Computed values

Within r²SCAN+rVV10, SbP5 in Cm is found to have a hole density of states mass of 3.2 m_e, an effective density of valence states at 300 K of 1.4e+20 per cm³ and a distance to the next valence band of 0.57 eV.
Within r²SCAN+U+rVV10, BiCrCl6 in C2 is found to have a hole density of states mass of 8.2 m_e, an effective density of valence states at 300 K of 5.9e+20 per cm³ and a distance to the next valence band of its spin of 0.07 eV.
Within r²SCAN+rVV10, Sr(H2PO2)2 in C2/c is found to have a hole density of states mass of 5.1 m_e, an effective density of valence states at 300 K of 2.9e+20 per cm³ and a distance to the next valence band of 0.00 eV.
Within r²SCAN+rVV10, C9H4Ag2N2O3 in C2/c is found to have a hole density of states mass of 2.9 m_e, an effective density of valence states at 300 K of 1.2e+20 per cm³ and a distance to the next valence band of 0.20 eV.
YScBrCl2 in C2/m was studied in r²SCAN+rVV10, where its hole density of states mass equals 14 m_e, its effective density of valence states at 300 K equals 1.4e+21 per cm³ and its distance to the next valence band equals 0.20 eV.
Within r²SCAN+U+rVV10, LiTiCl4 in P2/m is found to have a hole density of states mass of 13 m_e, an effective density of valence states at 300 K of 1.2e+21 per cm³ and a distance to the next valence band of its spin of 1.38 eV.
Within r²SCAN+rVV10, V2O5 in Pnma is found to have a hole density of states mass of 9.2 m_e, an effective density of valence states at 300 K of 7e+20 per cm³ and a distance to the next valence band of 0.00 eV.
PtN2Se2 in C2/m was studied in r²SCAN+rVV10, where its hole density of states mass equals 11 m_e, its effective density of valence states at 300 K equals 9.7e+20 per cm³ and its distance to the next valence band equals 0.01 eV.